C₈H₈Cu₃I₃N₆S (P1̄) / r²SCAN+rVV10 / effective mass of electrons in the layer plane: 3.5 m_e / n-type DOS effective mass: 5.4 m_e / effective conduction band density of states (300 K): 3.2e+20 per cm³ / spacing of the two lowest CBs: 0.00 eV / effective mass (holes): 7.7 m_e / in-plane mh*: 5.2 m_e
NaHgPO4 (Cmcm), (100) surface, ending in O over NaHgPO2 / r²SCAN / O surface-atom displacement along the outward normal, referenced to the slab center: -0.07 Å
MgCrIn5 (P4/mmm) / r²SCAN / real part of the dielectric function at 633 nm: -18 / ε″(633 nm): 25
Mg4GaSn (P4/mmm) / GGA-PBEsol / heat of formation: -0.1 eV atom⁻¹
Y2PdGa10 (I4/mmm) / r²SCAN / real part of the dielectric function at 633 nm: -2.7 / ε″(633 nm): 33
K₂CuVS₄ (Fddd) / r²SCAN and r²SCAN+rVV10 / electronic dielectric constant: 4.85 / ionic dielectric constant: 2.78 / refractive index n: 2.20 / birefringence Δn: 0.479 / electronic zero-frequency reflectivity R(0): 0.141 / electronic dipole polarizability: 25.7 Å³ per formula unit
Ti₃Nb₂Ru₃ (Cmmm) / PET-OMat-S (machine-learned potential) / lowest zone-centre optic mode frequency (negative when imaginary): 146.8 cm⁻¹
AuInS₂ (P4₂/m), +0.5% isotropic strain within the (001) plane / LAK (remark: doubtful) / direction-averaged hole mass mh (harmonic mean): 1.559 m_e
ruthenocene (C₁₀H₁₀Ru), strained +3% in shear between [100] and [001] / r²SCAN50 / computed bandgap: 8.4 eV
TlPbRhF₆ (P3̄1c) / r²SCAN / valence-band separation Ev1 − Ev2: 0.00 eV
C15 TiCo2 (Fd-3m) / r²SCAN+SOC / Ti orbital magnetic moment (spin quantization axis along a): -0.028 μ_B / Co orbital magnetic moment (spin quantization axis along a): 0.070 μ_B
La2Mg4CoPt (Amm2) / r²SCAN / main component Vzz of the EFG tensor at Co: -4.69 ×10²¹ V/m² / size of the Co NMR quadrupolar coupling CQ: 47.7 MHz / highest zero-field quadrupole resonance frequency of the Co nuclei: 10.1 MHz
MgZn₃Se₄ (I4̄2m) / r²SCAN / electronic dielectric constant: 5.77 / ionic dielectric constant: 2.95 / refractive index n: 2.40 / birefringence Δn: 0.000 / electronic zero-frequency reflectivity R(0): 0.170 / electronic dipole polarizability: 27.7 Å³ per formula unit
CoNiZn₄ (Cmmm) / r²SCAN (remark: The state that began with all its spins parallel has lost its moments, and lies 2.5 meV per spin above this order in r2SCAN, which is far less than parallel spins do in the model. So its spins don't follow the model, and none of these values can be relied on) / average spin moment per Co atom including induced moments: 0.73 μ_B
GeSi7 (P-4m2), -3% uniaxial strain along [001] / r²SCAN+rVV10 / computed bandgap: 0.3 eV
Sr₅Ga₅Sn (P6̄m2) / r²SCAN / computed band gap including spin-orbit coupling: 0.00 eV
Ac₃AuO₆ (P2/m) / r²SCAN / mean Au Bader volume: 19.6 Å^3 / mean Ac Bader volume: 21.4 Å^3 / mean O Bader volume: 14.4 Å^3
Ag₂TeO₄ (Pbam) / r²SCAN / density of electronic states at εF: 0.035 per eV per atom
K₂MgSnTe₄ (I4̄2m) / GGA-PBEsol / B0: 19 GPa
HfZr₁₂In₃ (P4/mmm) / r²SCAN / shear modulus: 49.2 GPa / E-modulus: 126 GPa / Poisson's ratio: 0.28 / density ρ: 7.43 g/cm³ / bulk modulus B: 97.9 GPa / universal anisotropy index A^U: 1.0
SrPtGa2Si (I4mm), at 10 GPa / HLE17 / D(E) averaged from about 0.2 eV below to about 0.2 eV above EF: 0.352 states/eV per atom
Sr₂EuCu₂NbO₈ (I4/mcm) / r²SCAN+U / energy above the convex hull: 0.0 meV per atom / density ρ: 6.42 g/cm³
Ta₆Bi₂P (P6̄2m) / GGA-PBEsol / V/N: 18 A^3/atom
CaZrSb₂ (R3m) / r²SCAN+rVV10 / Zr 4d PDOS per atom integrated over occupied states: 2.9 / centre of gravity of the occupied Zr 4d states with respect to the Fermi energy: -2.48 eV / Sb 5s PDOS per atom integrated over occupied states: 1.7 / centre of gravity of the occupied Sb 5s states with respect to the Fermi energy: -9.30 eV / Sb 5p PDOS per atom integrated over occupied states: 4.1 / centre of gravity of the occupied Sb 5p states with respect to the Fermi energy: -2.48 eV
PdPtSi (P4/nmm), SL with (m, n) = (1, 1) / AM05 / D(E) averaged from about 0.4 eV below to about 0.4 eV above EF: 0.316 states/eV per atom
Zr₆FeCu (I4/mmm) / r²SCAN / mean Zr Bader volume: 19.8 Å^3 / mean Fe Bader volume: 20.2 Å^3 / mean Cu Bader volume: 19.0 Å^3
MoIr₅ (Cmmm) / r²SCAN / C_abs/V of a small sphere in water (400–700 nm): 7.1 μm²/μm³ / C_abs/V of a small sphere in water (700–1350 nm): 2.1 μm²/μm³
NaBa₂(O₂)₃ (P4₂/mnm) / r²SCAN (remark: the magnetic order is undecided) / maximum local moment m_max: 0.29 μ_B / Js: 0.08 T / absolute spin polarisation at the Fermi level: 91 % / energetic preference for ferromagnetism over the lowest-lying alternative ordering: 0.0 meV per magnetic atom
Gd3Pd2Rh4In3 (Imm2) / GGA-PBEsol / D(E) averaged from about 0.4 eV below to about 0.4 eV above EF: 0.574 states/eV per atom / spin polarization near the Fermi level: 1.58 % / highest Γ-point phonon frequency of the simulation cell: 173.3 cm⁻¹ / largest local magnetic moment (spin contribution): 6.984 μ_B
junction between β-Al₀.₂₅In₀.₂₅Ga₁.₅O₃ and β-Ga₁.₇₅Al₀.₂₅O₃, (001) orientation, at the in-plane lattice constant of β-Ga₂O₃ / a dielectric-dependent hybrid+SOC (remark: this method failed a lab check: barrier for holes) / valence band lineup (β-Al0.25In0.25Ga1.5O3 measured from β-Ga1.75Al0.25O3): 4.5e-05 eV
Cd₄BeTe₅ (I4̄) / r²SCAN and r²SCAN+rVV10 / electronic dielectric constant: 7.47 / ionic dielectric constant: 2.90 / refractive index n: 2.73 / birefringence Δn: 0.014 / electronic zero-frequency reflectivity R(0): 0.215 / electronic dipole polarizability: 51.6 Å³ per formula unit
Ge₅Te₆ (R3̄m) / r²SCAN+rVV10 / mean Bader charge on germanium atoms: 0.39 e / mean Bader charge on tellurium atoms: -0.32 e